First-principles data

When rhombohedral Y₄Au₂Zn (space group R3̄m) is calculated with r2SCAN, the states at the Fermi level is 0.58 per eV per atom.
We ran r2SCAN on orthorhombic Y₄CuGe₈ (space group Pmm2) and found that its states at the Fermi level is 0.32 per eV per atom.
When trigonal K₃BiOs₂O₉ (space group P3̄m1) is calculated with r2SCAN, the states at the Fermi level is 0.34 per eV per atom.
We ran r2SCAN on CeCo4B4-type DyRh₄B₄ and found that its states at the Fermi level is 0.47 per eV per atom.
We ran r2SCAN on tetragonal YPdZnSi₂ (space group I4̄m2) and found that its states at the Fermi level is 0.19 per eV per atom.
When orthorhombic Ir₆CuGa₅ (space group Cmmm) is calculated with r2SCAN, the states at the Fermi level is 0.20 per eV per atom.
When monoclinic La₆Ag₂O (space group P2₁/c) is calculated with r2SCAN, the states at the Fermi level is 0.85 per eV per atom.
We ran r2SCAN on rhombohedral Ag₃Bi₃AlS₈ (space group R3̄m) and found that its states at the Fermi level is 0.29 per eV per atom.
When hexagonal Ti₄SnC₂As (space group P6̄m2) is calculated with r2SCAN, the states at the Fermi level is 0.29 per eV per atom.
When tetragonal La₅Mg₂In (space group I4/mmm) is calculated with r2SCAN, the states at the Fermi level is 1.20 per eV per atom.
When BaCuPuTe4 (space group P21/m) is calculated with r²SCAN+rVV10, the states at the Fermi level is 0.40 per eV per atom.
We ran r2SCAN on monoclinic Pt₅Ge (space group C2/m) and found that its states at the Fermi level is 0.67 per eV per atom.
We ran r2SCAN on Pd2Zn6Al (space group C2/m) and found that its states at the Fermi level is 0.29 per eV per atom.
When tetragonal La₅Cu₄AuAl₁₅ (space group I4mm) is calculated with r2SCAN, the states at the Fermi level is 0.26 per eV per atom.
We ran r2SCAN on Sc2Zr4Sn3C3 (space group C2/c) and found that its states at the Fermi level is 0.33 per eV per atom.
When monoclinic Ba₂PtAg₂ (space group C2/m) is calculated with r2SCAN, the states at the Fermi level is 0.44 per eV per atom.